zirconium niobium germanide Zr₂NbGe in P4/mmm by r2SCAN -> absorptive part of the interband relative permittivity at 0.5 eV 60, absorptive part of the interband relative permittivity at 0.75 eV 44, absorptive part of the interband relative permittivity at 1 eV 38, absorptive part of the interband relative permittivity at 1.25 eV 32, absorptive part of the interband relative permittivity at 1.5 eV 28, absorptive part of the interband relative permittivity at 2 eV 23
HRhS₂ in Pmn2₁, -1% biaxial strain in the (010) plane by vdW-DF-cx -> atomic volume 15.5 A^3/atom
ordered Hg₀.₂₅Zn₀.₇₅GeI₄ in Pm by HSE06 -> theoretical electronic band gap Eg with SOC included 2.50 eV
Cs4Bi2CuCl12 in C2/m by r2SCAN+U+rVV10 -> Cu-projected spin moment magnitude from a calculation with spin-orbit coupling 0.53 μ_B
Mg8PtGa2 in C2/m by r2SCAN -> L* 88, a* -1, b* -1, C* (CIELAB color) 1
Fm-3m Cu(110) on P42/mnm MoO2(100), fit 2 by r2SCAN+rVV10 -> ideal work of separation 1.24 J/m^2, d_min (film–substrate) 1.93 Å, work function difference (Cu minus MoO₂) -1.68 eV
thallium cerium niobium oxide TlCeNbO₅ in C2/c by r2SCAN shifted to the HSE06 gap -> photon energy at which the direct absorption coefficient reaches 1 μm⁻¹ 3.67 eV, theoretical absorption onset relative to the band gap 0.22 eV, photon energy at which the direct absorption coefficient reaches 10 μm⁻¹ 4.36 eV, direct absorption coefficient at 589 nm 0.00 per μm, ideal PCE at 0.5 μm absorber thickness (direct transitions only) 0.7 %
cesium mercury bromide CsHgBr₃ in P3₁21, holes by HSE06 + spin-orbit coupling -> thermoelectric power at 900 K and a carrier density of 1e+18 cm⁻³ 690 uV/K, thermoelectric power at 900 K and a carrier density of 1e+19 cm⁻³ 491 uV/K, thermoelectric power at 900 K and a carrier density of 1e+20 cm⁻³ 293 uV/K, thermoelectric power at 900 K and a carrier density of 1e+21 cm⁻³ 96 uV/K
scandium chloride ScCl in R-3m, 2D sheet, 3 layers by TM -> theoretical band gap 0.00 eV
intermetallic Sc₃Mn₂Co₇ in R-3m by r2SCAN -> slope of ln(magnetic moment) vs. ln(volume) 0.77, bulk modulus 138 GPa
strontium zinc germanide Sr₂Zn₃Ge in Pmm2 by r2SCAN -> λep 0.383, conduction-electron mean free path at 300 K 6.657 nm
wurtz-stannite Cu₂ZnSiS₄ (010), outermost layer Cu₂S₂, subsurface SiS, from the bulk band edges by HSE06 -> valence band maximum below the vacuum level 5.74 eV
YNiRuSi2 in I-4m2 by r2SCAN -> electric field gradient (EFG) Vzz at ruthenium nuclei -3.84 ×10²¹ V/m², η of the EFG at Ru 0.00, unsigned quadrupole coupling constant (QCC) of Ru 42.7 MHz, highest-frequency Ru NQR line 12.8 MHz, electric field gradient (EFG) Vzz at silicon nuclei -2.12 ×10²¹ V/m², η of the EFG at Si 0.28
LaGaO3 in I4/mcm, holes by r2SCAN + spin-orbit coupling -> thermoelectric power at 600 K and a carrier density of 1e+18 cm⁻³ 786 uV/K, thermoelectric power at 600 K and a carrier density of 1e+19 cm⁻³ 588 uV/K, thermoelectric power at 600 K and a carrier density of 1e+20 cm⁻³ 397 uV/K, thermoelectric power at 600 K and a carrier density of 1e+21 cm⁻³ 235 uV/K
Al₂TeSe₄ in I4/m, at 600 K by r2SCAN+rVV10 -> 50% thermal conductivity accumulation frequency at 100 nm grain size 51 cm^-1, 90% thermal conductivity accumulation frequency at 100 nm grain size 153 cm^-1
ordered Hg₀.₅Zn₀.₅Se₀.₅S₀.₅ in Cc, +2.4% uniaxial strain along [010] by Stillinger-Weber (force field) -> softest optical mode frequency at q = 0 (negative if unstable) 77.14 cm^-1